Calculated properties

Tm₄BS₃ [Cmmm, no. 65] / r²SCAN with the coupling to phonons / Sommerfeld coefficient γ in r2SCAN, with any correction for spin-orbit coupling 5.12 mJ/(mol K²)
MgAgIn2 [P4/mmm], spin-orbit: if heavy / r²SCAN with the coupling to phonons / Sommerfeld coefficient γ in r2SCAN, with any correction for spin-orbit coupling 4.79 mJ/(mol K²)
Ru₅Sc₆ [Immm, no. 71] / r²SCAN with the coupling to phonons / Sommerfeld coefficient γ in r2SCAN, with any correction for spin-orbit coupling 19.75 mJ/(mol K²)
PdSr₂ [Pnma, no. 62] / r²SCAN with the coupling to phonons / Sommerfeld coefficient γ in r2SCAN, with any correction for spin-orbit coupling 3.29 mJ/(mol K²)
tetragonal pentamolybdenum trisilicide / r²SCAN with the coupling to phonons / Sommerfeld coefficient γ in r2SCAN, with any correction for spin-orbit coupling 13.48 mJ/(mol K²)
CdYLa₆ [R32, no. 155], spin-orbit: if heavy / r²SCAN with the coupling to phonons / Sommerfeld coefficient γ in r2SCAN, with any correction for spin-orbit coupling 68.04 mJ/(mol K²)
Tc2Si [Pnma], spin-orbit: if heavy / r²SCAN with the coupling to phonons / Sommerfeld coefficient γ in r2SCAN, with any correction for spin-orbit coupling 9.51 mJ/(mol K²)
Sc3Rh4Al [P4/nmm] / r²SCAN with the coupling to phonons / Sommerfeld coefficient γ in r2SCAN, with any correction for spin-orbit coupling 4.76 mJ/(mol K²)